Computed values

BaSrZrO4 [No. 113]
functional: r²SCAN
total spin moment per formula unit: 0.00 μB

kutnohorite CaMn(CO3)2
functional: r²SCAN
total spin moment: 0.00 μB/formula unit

YbMn2Sb2 [No. 164]
functional: r²SCAN+SOC
remark: 4f moments left out
total spin moment: 0.00 μB per formula unit

RbInTe2 [No. 140]
functional: r²SCAN+rVV10
M_tot per f.u.: 0.00 Bohr magnetons

KAl2Ge2 [No. 139]
functional: r²SCAN
net moment: 0.00 μB/formula unit

cubic SrRuO3 [No. 221]
functional: LDA
total spin moment per formula unit: 0.78 μB

Ti2Rh5Co2Al5 [P4mm]
functional: rev-vdW-DF2
magnetic moment: 0.34 μB per formula unit

Sr4CoFeN4 [Cm]
functional: r²SCAN
net moment: 0.00 μB/formula unit

Mn2MoN [No. 187]
functional: LDA
total magnetic moment: 0.30 μB/formula unit

MnCu2 [No. 63]
functional: AM05
remark: another spin order may be lower
magnetic moment per formula unit: 3.77 μB

NaBa4Sc2B8O18ICl2 [P42nm]
functional: r²SCAN
magnetic moment: 0.00 μB per formula unit

MnMoO4 [F-43m]
functional: r²SCAN+U
magnetic moment per formula unit: 0.00 μB

TaVSn2Se8 [No. 2]
functional: HISS
remark: another spin order may be lower
total magnetic moment: 1.96 μB/formula unit

Co5Sb4 [No. 87]
functional: PBEsol
remark: another spin order may be lower
magnetic moment: 1.92 μB/formula unit

CsPF6 [No. 148]
functional: r²SCAN
magnetic moment: 0.00 μB per formula unit

LiAl5Te4 [No. 82]
functional: r²SCAN+rVV10
net moment per formula unit: 0.00 μB

YCoSi [P4/nmm]
functional: PBEsol
net magnetic moment: 0.13 μB per formula unit

MgZrNb2Al3 [P-6m2]
functional: r²SCAN
total magnetic moment: 0.00 μB/formula unit

epsilon-TiH2 [No. 139]
functional: PBEsol
net moment per formula unit: 0.00 μB

Mg4V6O13 [No. 5]
functional: r²SCAN
net moment: 0.00 μB/formula unit

FePt2Ni [No. 123]
functional: PBE
total magnetic moment: 4.26 μB per formula unit

CuBi [Cmcm]
functional: optB86b-vdW
total spin moment: 0.00 μB per formula unit

CoRuCu16 [No. 12]
functional: r²SCAN
remark: another spin order may be lower
net magnetic moment: 2.19 μB per formula unit

PdNi2Al [P4/mmm]
functional: r²SCAN
remark: another spin order may be lower
net magnetic moment: 0.83 μB per formula unit